Simulation summary

trigonal Cd2Hg2STe3 (space group P3m1), +1% (0001) biaxial strain by DFT-HSE06 → computed energy gap 0.3 eV
orthorhombic Sr3CaS4 (space group Cmmm) by r2SCAN+rVV10 → average volume per atom 26 Å³/atom
NaSc2NbO6 (space group R3) by DFT-PBEsol → E_f -3.1 eV/atom
Pb2NiNpO8 (space group Cmmm) by DFT-HSE06 → computed smallest valence-to-conduction band separation at the same k-point 2.63 eV
Yb2FeS4 thiospinel by DFT-r2SCAN → ε″ (interband, 3 eV) 2.9, ε″ (interband, 5 eV) 4.9
tetragonal La2Pd4Au2Ge (space group I4/mmm) by DFT-r2SCAN → ε″ (interband, 0.5 eV) 54, ε″ (interband, 0.75 eV) 45, ε″ (interband, 1 eV) 31, ε″ (interband, 1.25 eV) 24, ε″ (interband, 1.5 eV) 20, ε″ (interband, 2 eV) 13
monoclinic As2Te5 (space group C2/m) by r2SCAN+SOC (remark: The undoped crystal's own electrons and holes change the coefficient by 10 μV/K or more up to 10²⁰ per cm³ at 300 K, up to 10²⁰ at 600 K and up to 10²¹ at 900 K, and the second set's often at heavier doping and lower temperature too. Those values, of which some even have their sign reversed, hang on the overlap, and on giving electrons and holes the same relaxation time. r2SCAN can close a real gap. HSE06 gives these bands no gap) → intrinsic electrical conductivity in the most conductive direction divided by the relaxation time at 300 K 8.8 ×10¹⁸ per Ω m s, intrinsic electrical conductivity in the most conductive direction divided by the relaxation time at 600 K 15 ×10¹⁸ per Ω m s, intrinsic electrical conductivity in the most conductive direction divided by the relaxation time at 900 K 25 ×10¹⁸ per Ω m s, σ/τ (no doping, second principal direction, T = 300 K) 8.6 ×10¹⁸ per Ω m s, σ/τ (no doping, second principal direction, T = 600 K) 12 ×10¹⁸ per Ω m s, σ/τ (no doping, second principal direction, T = 900 K) 17 ×10¹⁸ per Ω m s
anatase-type tantalum oxynitride, temp. 300 K by DFT-r2SCAN → lattice contribution to the thermal conductivity along a within one grain of size 100 nm 9.6 W m⁻¹ K⁻¹, lattice thermal conductivity along the b axis within a single 100 nm grain 9.6 W m⁻¹ K⁻¹, intragranular κ_lat along the c axis (grain size 100 nm) 2.7 W m⁻¹ K⁻¹